First-principles data

Ba₂LaI₂Br₅ (P2₁/m) by a learned potential, harmonic, on a structure that the potential relaxed and DFT didn't -> lowest optical phonon at Γ (negative if imaginary) by a learned potential 15 cm⁻¹, highest phonon at Γ without the LO shift by a learned potential 171 cm⁻¹, lowest phonon among the waves that double the cell (negative if imaginary) by a learned potential 11 cm⁻¹, top of the phonon spectrum by a learned potential 180 cm⁻¹, zero-point energy by a learned potential 17.0 meV per atom, vibrational entropy at 298 K by a learned potential 480 J/(mol K)